hexagonal KLiS (potassium lithium sulfide) (P-6m2, #187) | SevenNet-0 (machine-learned potential) | cell volume (Z = 1): 70.66 Å³ | volume per atom: 23.55 Å³
monoclinic La5Ir2Zn5 intermetallic (C2/m, #12) | PET-OMat-S (machine-learned potential) | cell volume: 604.0 Å³ | number of formula units Z: 2
rhombohedral BaIn2P2 (barium indium phosphide) (R-3m, #166) | DFT-PBEsol | cell volume (hexagonal axes): 408.9 Å³ | number of formula units Z: 3
orthorhombic SrScNi10 intermetallic (Pmmm, #47) | DFT (r2SCAN) | cell volume: 159.8 Å³ | number of atoms in the cell: 12
orthorhombic Au3F2S (Immm, #71) | SevenNet-0 (machine-learned potential) | cell volume (Z = 2): 213.7 Å³
monoclinic In2Ga3AlP6 (indium gallium aluminum phosphide) (C2, #5) | PET-MAD-S 1.6+D3(BJ) (machine-learned potential) | cell volume: 519.8 Å³ | number of atoms in the cell: 24 | volume per atom: 21.66 Å³
monoclinic As16In14MnNaZn (C2, #5) | DFT (r2SCAN) | cell volume (66 atoms): 1808 Å³ | volume per atom: 27.39 Å³
orthorhombic Y2IrSi (yttrium iridium silicide) (Amm2, #38) | DFT (r2SCAN) | cell volume (Z = 2): 175.9 Å³ | volume per atom: 21.99 Å³